DFT results

[r2SCAN] HfNbIn2 (P4/mmm, #123): formation energy = -0.17 eV atom⁻¹
[PBEsol+U] Ru2O3F3 (R-3, #148): ε_inf = 11.7, ionic dielectric constant ε_ion = 6.98, refractive index (RI) = 3.42, optical birefringence = 1.396, R (below E_g) = 0.300, electronic part of the polarisability (α_el) = 18.7 Å³ per formula unit